Computed values

[r²SCAN] tetragonal SrMgIn₃ [I4̄m2, No. 119]: intraband plasma frequency Ωp = 4.3 eV, root-mean-square Fermi velocity = 0.92 ×10⁶ m/s, logarithmic average phonon frequency ω_log = 8.9 meV, α²F(ω)/ω-weighted RMS phonon energy = 12 meV, product λ⟨ω²⟩ of electron-phonon coupling strength and mean-square phonon energy = 46 meV², λ-weighted median phonon energy = 7.2 meV